Simulation summary

Within r2SCAN+rVV10, rhombohedral Bi3SbTe6 (R-3m, no. 166) is found to have an area-normalized exfoliation energy of 19.3 meV/Å^2, a per-atom exfoliation energy of 64 meV atom⁻¹ and an ionisation energy of the monolayer of 5.46 eV. a tungsten disulfide/tungsten sulfoselenide van der Waals heterostructure was studied in HSE06 with r2SCAN's spin-orbit shift, where its calculated band gap of WSeS equals 1.90 eV and its calculated band gap of WS2 equals 2.04 eV.